ordered YSe0.8S0.2 in I4/mmm | r²SCAN | distance to the convex hull 19 meV per atom | energy of cohesion 5.42 eV per atom | DOS at the Fermi level 0.48 per eV per atom | unrenormalized Sommerfeld coefficient γ0 2.24 mJ/(mol K²) | density 5.63 g/cm³
Sc3CoPt2 in P4/mmm, -1.5% biaxial strain in the (001) plane | PBEsol+DMFT | electronic heat capacity coefficient 12.378 mJ/(mol K²)
cobalt blue (CoAl2O4) | r2SCAN+U | molar heat capacity at constant volume at 50 K 6.3 J/(mol K) | molar heat capacity at constant volume at 100 K 28.7 J/(mol K) | molar heat capacity at constant volume at 200 K 82.6 J/(mol K) | molar heat capacity at constant volume at 298 K 118.3 J/(mol K) | molar heat capacity at constant volume at 600 K 156.8 J/(mol K) | molar heat capacity at constant volume at 1000 K 168.0 J/(mol K) [experiment: heat capacity 132.23 J/(mol K) (298 K)]
HfZr2TiN2 in Amm2 | PBEsol+DMFT | electronic heat capacity coefficient 7.872 mJ/(mol K²)
half-Heusler TiNiGe | r²SCAN | phonon entropy at 50 K 3.0 J/(mol K) | phonon entropy at 100 K 17.1 J/(mol K) | phonon entropy at 200 K 50.7 J/(mol K) | phonon entropy at 298 K 76.2 J/(mol K) | phonon entropy at 600 K 125.7 J/(mol K) | phonon entropy at 1000 K 163.5 J/(mol K)
WCo7 in Fm-3m | r²SCAN | distance to the convex hull 176 meV per atom | energy of cohesion 4.96 eV per atom | DOS at the Fermi level 0.90 per eV per atom | unrenormalized Sommerfeld coefficient γ0 16.96 mJ/(mol K²) | density 11.12 g/cm³ | energy of formation including the spin-orbit interaction 0.177 eV per atom
ZrTe3 in P2_1/m | r2SCAN+rVV10 | phonon entropy at 50 K 26.4 J/(mol K) | phonon entropy at 100 K 70.4 J/(mol K) | phonon entropy at 200 K 130.4 J/(mol K) | phonon entropy at 298 K 168.4 J/(mol K) | phonon entropy at 600 K 237.2 J/(mol K) | phonon entropy at 1000 K 288.0 J/(mol K)
CsBr in R3m | PET-OMAD-S (machine-learned potential) | entropy at 298.15 K 116.50 J/(mol K) [experiment: CsBr (Pm-3m): standard entropy 113.5 J/(mol K) (298 K)]